Ni2SiO5 (Pm) by r2SCAN+U => cell volume V (Z = 8) 739.8 Å³
cadmium zinc gallium oxide CdZnGa$_{4}$O$_{8}$ (#160) by PBEsol => cell volume (hexagonal axes) 459.5 Å³, number of formula units Z 3
yttrium indium nitride YInN$_{2}$ (#166) by PBEsol => volume of the conventional unit cell (hexagonal axes) 162.5 Å³, number of atoms in the cell 12, volume per atom 13.54 Å³
CuAu-ordered Ga$_{2}$PAs by PBEsol+D3(BJ) => cell volume 84.88 Å³, number of formula units Z 1, volume per atom 21.22 Å³
Y4Ag3Hg (P4/mmm) by r2SCAN => cell volume V (Z = 1) 193.7 Å³, volume per atom 24.22 Å³
AlHf2NbO8 (I-4) by PBEsol => unit cell volume 248.2 Å³, number of atoms in the cell 24
AlB$_{5}$N$_{6}$ (#38) by SevenNet-0+D3(BJ) (machine-learned potential) => unit-cell volume (24 atoms) 228.2 Å³, volume per atom 9.507 Å³
CdZnGe$_{2}$Bi$_{4}$ (#82) by r2SCAN+SOC => volume of the unit cell (16 atoms) 538.0 Å³